Crystal & Symmetry & Functional & Result \\
\hline
Cs$_2$CaPuO$_6$ & Fm$\bar{3}$m & r²SCAN shifted to the HSE06 gap & refractive index n (λ → ∞) 2.11; high-frequency dielectric constant ε$_∞$ 4.43; real refractive index (589 nm) 2.24; energy at which direct absorption first reaches 1 per micrometre 2.37 eV; calculated onset–gap separation (E$_{onset}$ − E$_{gap}$) 0.01 eV; energy at which direct absorption first reaches 10 per micrometre 3.41 eV \\
MnF$_3$ & P4$_2$/mnm & r²SCAN+U shifted to the HSE06 gap & refractive index n (λ → ∞) 1.69; high-frequency dielectric constant ε$_∞$ 2.85; real refractive index (589 nm) 1.76; birefringence Δn at long wavelengths 0.010; birefringence at a wavelength of 589 nm 0.055; V-number 9.9 \\
Cu$_2$HfS$_3$ & P2$_1$/m & r²SCAN+rVV10 shifted to the HSE06 gap & refractive index n (λ → ∞) 2.80; high-frequency dielectric constant ε$_∞$ 7.85; real refractive index (589 nm) 3.16; birefringence Δn at long wavelengths 0.464; birefringence at a wavelength of 589 nm 0.647; energy at which direct absorption first reaches 1 per micrometre 1.54 eV \\
Ba$_3$InP$_3$ & Cmce & r²SCAN+rVV10 shifted to the HSE06 gap & refractive index n (λ → ∞) 2.83; high-frequency dielectric constant ε$_∞$ 8.03; real refractive index (589 nm) 3.37; birefringence Δn at long wavelengths 0.093; birefringence at a wavelength of 589 nm 0.224; energy at which direct absorption first reaches 1 per micrometre 1.42 eV \\